Computed values

[GGA-PBEsol] IrRh7 [#225] (remark: without LO-TO splitting): top optical phonon = 248 cm-1